- CuIrRhTa (F-43m): DFT-r2SCAN average Ta Bader charge 1.65 e, average Rh Bader charge -0.63 e, average Ir Bader charge -1.15 e, average Cu Bader charge 0.13 e
- Nb4PdS8 (P6_3/mmc): DFT-r2SCAN average Pd Bader charge 0.45 e, average Nb Bader charge 1.63 e, average S Bader charge -0.87 e
- AuIr2Mg2Sc5 (P4/mbm): DFT-r2SCAN average Sc Bader charge 1.42 e, average Mg Bader charge 0.73 e, average Ir Bader charge -3.19 e, average Au Bader charge -2.17 e
- Cu7BiO12 (Im-3): DFT-r2SCAN average Bi Bader charge 2.03 e, average Cu Bader charge 1.40 e, average O Bader charge -0.99 e